First-principles data

| crystal | symmetry | system | method | remark | result |
|---|---|---|---|---|---|
| Pd$_4$Pt$_5$Al$_4$ | I4/m | - | r2SCAN meta-GGA | - | interband ε2 (3 eV) 10; interband ε2 (5 eV) 6.0 |
| SrMgAgSn$_2$ | I$\bar{4}$m2 | - | DFT (PBEsol) | - | density of states within about 0.2 eV of the Fermi level 0.222 states/eV per atom; shear modulus (Hill average) 25.00 GPa; Young's modulus (Hill average) 64.30 GPa; elastic constant C11 81.56 GPa; elastic constant C12 29.26 GPa; elastic constant C13 33.71 GPa |
| Ba$_4$SiGe$_3$O$_{12}$ | P1 | - | r2SCAN meta-GGA | - | electron effective mass 0.45 electron masses |
| CrNiIr2 | Pmmm | - | r2SCAN meta-GGA | - | elastic constant (C11) 464 GPa; elastic constant (C12) 190 GPa; elastic constant (C13) 102 GPa; elastic constant (C22) 359 GPa; elastic constant (C23) 186 GPa; elastic constant (C33) 500 GPa |
| Sr$_2$GeSe$_4$ | P2$_1$ | - | r²SCAN+rVV10 | - | nearest neighbours (Ge–Se) 2.35 Å; nearest neighbours (Sr–Se) 3.11 Å |
| Ag2ZnSnTe2S2 | Fmm2 | - | r²SCAN + SOC | The undoped crystal's own electrons and holes change the coefficient by 10 μV/K or more up to 10²⁰ per cm³ at 300 K, up to 10²⁰ at 600 K and up to 10²⁰ at 900 K, and the second set's often at heavier doping and lower temperature too. Those values hang on the overlap, and on giving electrons and holes the same relaxation time. r2SCAN can close a real gap. HSE06 gives these bands a gap of 0.24 eV | undoped conductivity over relaxation time (300 K) 2.4 ×10¹⁸ per Ω m s; undoped conductivity over relaxation time (600 K) 5.7 ×10¹⁸ per Ω m s; undoped conductivity over relaxation time (900 K) 10 ×10¹⁸ per Ω m s |
| Li$_4$Sr$_3$Si$_2$N$_6$(001) surface | C2/m | terminated by half a plane of Sr over 2 Li | r2SCAN meta-GGA | - | empty surface states below conduction bottom 1.67 eV; tensile surface stress averaged over directions 1.5 N/m |
| BeCN2 | I-42d | Sc on Be's site | r²SCAN with HSE06 band edges | - | transition level above valence band (+1/-1) 3.62 eV; transition level below conduction band (+1/-1) 2.18 eV; transition level above valence band (-1/-2) 5.25 eV; transition level below conduction band (-1/-2) 0.55 eV; transition level above valence band (-2/-3) 5.54 eV; transition level below conduction band (-2/-3) 0.27 eV |
| Na$_2$SrVCl$_6$ | R3 | - | r²SCAN+U+rVV10 | - | magnetic moment 0.30 μB per atom |
| interface between V$_5$Si$_3$ and diamond(111) | - | - | r2SCAN meta-GGA | - | interface energy 3.52 J/m² |
| SD-Li$_2$PO$_2$N | - | - | HSE06 hybrid DFT | - | electronic permittivity 2.81; refractive index 1.68; birefringence 0.115; reflectance below the gap 0.064; electronic polarisability 5.12 Å³ per formula unit |
| La2Pt3GaGe4 | P-4m2 | - | r2SCAN meta-GGA | - | states at Fermi level with spin-orbit coupling 0.35 per eV per atom |